HSE06 hybrid DFT predicts that C13H13FO4S (space group P-1) has a computed E_g^dir of 4.52 eV and a computed SOC-corrected band gap of 4.45 eV.
r2SCAN+rVV10 and r2SCAN predicts that SSb2Se2 (space group #160) has a C11 of 92.0 GPa, a C12 of 30.2 GPa, a C13 of 19.2 GPa, a C33 of 37.5 GPa, a C44 of 19.0 GPa and a C14 of -9.1 GPa.
HSE06 hybrid DFT gives CeGePd (space group #62) a computed band gap E_g of 0.00 eV.
r2SCAN meta-GGA gives Rh7Si4Zr3(001) (space group #12) (terminated by a half-occupied layer of Zr over Rh) an E_vac − E_F of 3.97 eV.